Computed values

WPt (space group Pmma) was studied in HSE06, where its compression modulus equals 333 GPa. ZrTa2C2 (space group Immm) was studied in r²SCAN, where its compression modulus equals 218 GPa. Within r²SCAN, Hf3Ti2In (space group Cmmm) is found to have a compression modulus of 104 GPa. Within r2SCAN+rVV10, SnGe2S6 (space group C2/c) is found to have a compression modulus of 26 GPa. Nb (space group Cccm) was studied in r²SCAN, where its compression modulus equals 170 GPa. In the lab, Nb (bcc, Im-3m) shows a bulk modulus of 171 GPa. Within r²SCAN, Mg2Mn3VS8 (space group C2/m) is found to have a compression modulus of 72 GPa. Bi2CuScS5 (space group Cmc21) was studied in r²SCAN, where its compression modulus equals 26 GPa. Nb5Pd4As4 (space group I4/m) was studied in r²SCAN, where its compression modulus equals 181 GPa.